DFT results

| compound | space group | method | remark | result |
|---|---|---|---|---|
| SrCaSb | I4/mmm | r²SCAN + SOC | The undoped crystal's own electrons and holes change the coefficient by 10 μV/K or more up to 10¹⁸ per cm³ at 300 K, up to 10²⁰ at 600 K and up to 10²¹ at 900 K, and the second set's often at heavier doping and lower temperature too. Those values, of which some even have their sign reversed, hang on the gap, and on giving electrons and holes the same relaxation time. r2SCAN usually makes a gap too narrow | undoped Seebeck coefficient at 300 K -356 μV/K; undoped Seebeck coefficient at 600 K -233 μV/K; undoped Seebeck coefficient at 900 K -198 μV/K |
| tetragonal BeGeSb2 | #122 | HSE06 + SOC | - | undoped Seebeck coefficient at 300 K 60 μV/K; undoped Seebeck coefficient at 600 K 45 μV/K; undoped Seebeck coefficient at 900 K 37 μV/K |
| rhombohedral Li4P2Sr | #166 | r²SCAN + SOC | - | thermopower S (undoped, a direction, 900 K) 23 μV/K; Seebeck tensor component S_cc at 900 K without doping -652 μV/K |
| CuAu-ordered GaAlAs2 | P-4m2 | r²SCAN + SOC | - | undoped Seebeck coefficient at 900 K -388 μV/K |
| rhombohedral KPt2Se3 | #166 | HSE06 + SOC | - | undoped Seebeck coefficient at 900 K -533 μV/K |
| monoclinic As5ITe7 | #8 | r²SCAN + SOC | The undoped crystal's own electrons and holes change the coefficient by 10 μV/K or more up to 10¹⁹ per cm³ at 600 K and up to 10²⁰ at 900 K, and the second set's often at heavier doping and lower temperature too. Those values, of which some even have their sign reversed, hang on the gap, and on giving electrons and holes the same relaxation time. r2SCAN usually makes a gap too narrow. HSE06 gives these bands a gap of 0.57 eV | 900 K undoped thermopower along the axis of third-highest σ -118 μV/K |
| AgCd2AlO4 | I-42m | HSE06 + SOC | - | undoped Seebeck coefficient at 900 K -579 μV/K |
| CoSb3 skutterudite | - | r²SCAN + SOC | The undoped crystal's own electrons and holes change the coefficient by 10 μV/K or more up to 10¹⁸ per cm³ at 600 K and up to 10¹⁹ at 900 K, and the second set's often at heavier doping and lower temperature too. Those values hang on the gap, and on giving electrons and holes the same relaxation time. HSE06 gives these bands a gap of 0.65 eV | undoped Seebeck coefficient at 300 K 415 μV/K; undoped Seebeck coefficient at 600 K 216 μV/K; undoped Seebeck coefficient at 900 K 122 μV/K |
| monoclinic ordered Mg0.125Zn0.875O | #8 | r²SCAN + SOC | - | undoped Seebeck coefficient at 900 K -688 μV/K |
| orthorhombic ordered Hg0.5Zn0.5S | #31 | r²SCAN + SOC | The undoped crystal's own electrons and holes change the coefficient by 10 μV/K or more up to 10¹⁸ per cm³ at 900 K, and the second set's often at heavier doping and lower temperature too. Those values hang on the gap, and on giving electrons and holes the same relaxation time. r2SCAN usually makes a gap too narrow. HSE06 gives these bands a gap of 1.48 eV | undoped Seebeck coefficient at 600 K -495 μV/K; undoped Seebeck coefficient at 900 K -328 μV/K |
| orthorhombic Ge4Ni4Zr3 | #71 | r²SCAN + SOC | The undoped crystal's own electrons and holes change the coefficient by 10 μV/K or more up to 10²⁰ per cm³ at 300 K, up to 10²¹ at 600 K and up to 10²¹ at 900 K, and the second set's often at heavier doping and lower temperature too. Those values hang on the overlap, and on giving electrons and holes the same relaxation time. HSE06 gives these bands no gap | undoped Seebeck coefficient at 300 K 11 μV/K; undoped Seebeck coefficient at 600 K 16 μV/K; undoped Seebeck coefficient at 900 K 12 μV/K |
| AgCuInGaTe4 | I-4 | HSE06 + SOC | - | undoped Seebeck coefficient at 600 K -470 μV/K; undoped Seebeck coefficient at 900 K -295 μV/K |
| TbBi | Fm-3m | hybrid DFT (HSE06) | - | undoped Seebeck coefficient at 300 K -5 μV/K; undoped Seebeck coefficient at 600 K -9 μV/K; undoped Seebeck coefficient at 900 K -13 μV/K |
| stannite Cu2ZnGeSe4 | I-42m | r²SCAN + SOC | The undoped crystal's own electrons and holes change the coefficient by 10 μV/K or more up to 10¹⁹ per cm³ at 300 K, up to 10²⁰ at 600 K and up to 10²⁰ at 900 K, and the second set's often at heavier doping and lower temperature too. Those values, of which some even have their sign reversed, hang on the gap, and on giving electrons and holes the same relaxation time. r2SCAN usually makes a gap too narrow. HSE06 gives these bands a gap of 0.73 eV | thermopower S (undoped, a direction, 300 K) -106 μV/K; thermopower S (undoped, a direction, 600 K) -95 μV/K; thermopower S (undoped, a direction, 900 K) -83 μV/K; Seebeck tensor component S_cc at 300 K without doping -112 μV/K; Seebeck tensor component S_cc at 600 K without doping -88 μV/K; Seebeck tensor component S_cc at 900 K without doping -49 μV/K |
| Nb2PdS5 | C2/m | r²SCAN + SOC | The undoped crystal's own electrons and holes change the coefficient by 10 μV/K or more up to 10²¹ per cm³ at 300 K, up to 10²¹ at 600 K and up to 10²¹ at 900 K, and the second set's often at heavier doping and lower temperature too. Those values, of which some even have their sign reversed, hang on the overlap, and on giving electrons and holes the same relaxation time. r2SCAN can close a real gap. HSE06 gives these bands no gap | 300 K undoped thermopower along the axis of third-highest σ 16 μV/K; 600 K undoped thermopower along the axis of third-highest σ 21 μV/K; 900 K undoped thermopower along the axis of third-highest σ 43 μV/K |
| orthorhombic As2Ba2Cd | #36 | r²SCAN + SOC | The undoped crystal's own electrons and holes change the coefficient by 10 μV/K or more up to 10¹⁸ per cm³ at 900 K, and the second set's often at heavier doping and lower temperature too. Those values hang on the gap, and on giving electrons and holes the same relaxation time. r2SCAN usually makes a gap too narrow. HSE06 gives these bands a gap of 1.03 eV | thermopower S (undoped, a direction, 900 K) -61 μV/K; intrinsic Seebeck coefficient along the b axis at 600 K -474 μV/K; intrinsic Seebeck coefficient along the b axis at 900 K -317 μV/K; Seebeck tensor component S_cc at 600 K without doping -544 μV/K; Seebeck tensor component S_cc at 900 K without doping -378 μV/K |
| orthorhombic Ag3PSe4 | #31 | HSE06 + SOC | - | undoped Seebeck coefficient at 900 K -562 μV/K |
| orthorhombic BaS2Te | #44 | HSE06 + SOC | - | undoped Seebeck coefficient at 900 K 199 μV/K |
| SrNi2S4 | P21/m | r²SCAN + SOC | The undoped crystal's own electrons and holes change the coefficient by 10 μV/K or more up to 10¹⁹ per cm³ at 600 K and up to 10²⁰ at 900 K, and the second set's often at heavier doping and lower temperature too. Those values, of which some even have their sign reversed, hang on the gap, and on giving electrons and holes the same relaxation time. r2SCAN usually makes a gap too narrow | Seebeck coefficient α (undoped, direction of maximum σ, T = 600 K) -527 μV/K; Seebeck coefficient α (undoped, direction of maximum σ, T = 900 K) -380 μV/K; Seebeck coefficient α without doping (second most conductive axis, T = 600 K) -323 μV/K; Seebeck coefficient α without doping (second most conductive axis, T = 900 K) -381 μV/K; 600 K undoped thermopower along the axis of third-highest σ -500 μV/K; 900 K undoped thermopower along the axis of third-highest σ -258 μV/K |
| monoclinic Ga2InSb3 | #9 | HSE06 + SOC | - | Seebeck coefficient α (undoped, direction of maximum σ, T = 300 K) -536 μV/K; Seebeck coefficient α (undoped, direction of maximum σ, T = 600 K) -267 μV/K; Seebeck coefficient α (undoped, direction of maximum σ, T = 900 K) -216 μV/K; Seebeck coefficient α without doping (second most conductive axis, T = 300 K) -519 μV/K; Seebeck coefficient α without doping (second most conductive axis, T = 600 K) -265 μV/K; Seebeck coefficient α without doping (second most conductive axis, T = 900 K) -206 μV/K |
| orthorhombic HfNiSi | #62 | HSE06 + SOC | - | thermopower S (undoped, a direction, 300 K) 21 μV/K; thermopower S (undoped, a direction, 600 K) 33 μV/K; thermopower S (undoped, a direction, 900 K) 21 μV/K; intrinsic Seebeck coefficient along the b axis at 300 K -40 μV/K; intrinsic Seebeck coefficient along the b axis at 600 K -40 μV/K; intrinsic Seebeck coefficient along the b axis at 900 K -29 μV/K |
| cuprostibite (Cu2Sb) | - | r²SCAN + SOC | The undoped crystal's own electrons and holes change the coefficient by 10 μV/K or more up to 10²¹ per cm³ at 300 K, up to 10²¹ at 600 K and up to 10²¹ at 900 K, and the second set's often at heavier doping and lower temperature too. Those values hang on the overlap, and on giving electrons and holes the same relaxation time. r2SCAN can close a real gap | thermopower S (undoped, a direction, 300 K) 2 μV/K; thermopower S (undoped, a direction, 600 K) 3 μV/K; thermopower S (undoped, a direction, 900 K) 5 μV/K; Seebeck tensor component S_cc at 300 K without doping 2 μV/K; Seebeck tensor component S_cc at 600 K without doping 3 μV/K; Seebeck tensor component S_cc at 900 K without doping 5 μV/K |
| hexagonal Li3P | - | r²SCAN + SOC | The undoped crystal's own electrons and holes change the coefficient by 10 μV/K or more up to 10¹⁸ per cm³ at 900 K, and the second set's often at heavier doping and lower temperature too. Those values hang on the gap, and on giving electrons and holes the same relaxation time. r2SCAN usually makes a gap too narrow. HSE06 gives these bands a gap of 1.28 eV | thermopower S (undoped, a direction, 600 K) -331 μV/K; thermopower S (undoped, a direction, 900 K) -192 μV/K; Seebeck tensor component S_cc at 600 K without doping -823 μV/K; Seebeck tensor component S_cc at 900 K without doping -585 μV/K |
| rocksalt AgBr | #225 | r²SCAN + SOC | The undoped crystal's own electrons and holes change the coefficient by 10 μV/K or more up to 10¹⁸ per cm³ at 900 K, and the second set's often at heavier doping and lower temperature too. Those values hang on the gap, and on giving electrons and holes the same relaxation time. r2SCAN usually makes a gap too narrow. HSE06 gives these bands a gap of 1.92 eV | undoped Seebeck coefficient at 900 K -300 μV/K |